DFT results

HSE06 gives CaMg30NiO32 (P4/mmm, no. 123) a sizes of the largest moments within atomic spheres (Ni) of 1.69 μB. HSE06 predicts that (NH4)2Co(H2P2O7)2·2H2O (P-1) has a sizes of the largest moments within atomic spheres (Co) of 2.65 μB. HSE06 gives RbBiNiBr6 (P312, no. 149) a sizes of the largest moments within atomic spheres (Ni) of 1.67 μB. HSE06 predicts that CsPb2MnBr8 (P-1, no. 2) has a sizes of the largest moments within atomic spheres (Mn) of 4.09 μB and a sizes of the largest moments within atomic spheres (Br) of 0.10 μB. HSE06 predicts that Li2CrF6 (P2_1/c, no. 14) has a sizes of the largest moments within atomic spheres (Cr) of 1.64 μB. HSE06 predicts that BaLa2Cr2TiO9 (Cmmm, no. 65) has a sizes of the largest moments within atomic spheres (Cr) of 2.38 μB. HSE06 gives YMn2PaO8 (C2, no. 5) a sizes of the largest moments within atomic spheres (Mn) of 2.62 μB. HSE06 gives InVSbF6 (P3, no. 143) a sizes of the largest moments within atomic spheres (V) of 2.23 μB. HSE06 predicts that Cs2TlCoF6 (Immm, no. 71) has a sizes of the largest moments within atomic spheres (Co) of 3.20 μB and a sizes of the largest moments within atomic spheres (F) of 0.10 μB. HSE06 predicts that LuRhF7 (P21) has a sizes of the largest moments within atomic spheres (Rh) of 0.60 μB. HSE06 gives CoMn2O4 (P1, no. 1) a sizes of the largest moments within atomic spheres (Mn) of 4.03 μB and a sizes of the largest moments within atomic spheres (Co) of 2.53 μB. HSE06 gives Mg14NiCoO16 (Pmmm, no. 47) a sizes of the largest moments within atomic spheres (Co) of 2.59 μB and a sizes of the largest moments within atomic spheres (Ni) of 1.68 μB. HSE06 predicts that Ba7Ta3O15 (P1, no. 1) has a sizes of the largest moments within atomic spheres (O) of 0.51 μB. HSE06 gives Cs2KRuO4 (I-4, no. 82) a sizes of the largest moments within atomic spheres (Ru) of 0.49 μB. HSE06 predicts that RbMn2PuBr8 (P-3, no. 147) has a sizes of the largest moments within atomic spheres (Pu) of 4.81 μB and a sizes of the largest moments within atomic spheres (Mn) of 4.37 μB. HSE06 gives MgNb4VO12 (P1, no. 1) a sizes of the largest moments within atomic spheres (V) of 2.00 μB. HSE06 gives Sr3MnSnO7 (I4mm, no. 107) a sizes of the largest moments within atomic spheres (Mn) of 2.61 μB. HSE06 predicts that TiIBr2 (Amm2, no. 38) has a sizes of the largest moments within atomic spheres (Ti) of 0.80 μB. HSE06 predicts that K4U3PuO12 (Im-3m, no. 229) has a sizes of the largest moments within atomic spheres (Pu) of 2.90 μB and a sizes of the largest moments within atomic spheres (U) of 0.91 μB. HSE06 predicts that RbK3Mn2F12 (P-4m2) has a sizes of the largest moments within atomic spheres (Mn) of 2.53 μB. HSE06 gives K3LiPtO4 (C2/c, no. 15) a sizes of the largest moments within atomic spheres (Pt) of 0.73 μB and a sizes of the largest moments within atomic spheres (O) of 0.35 μB. HSE06 predicts that Ni4TiS4 (I-42m, no. 121) has a sizes of the largest moments within atomic spheres (Ni) of 0.88 μB and a sizes of the largest moments within atomic spheres (Ti) of 0.13 μB.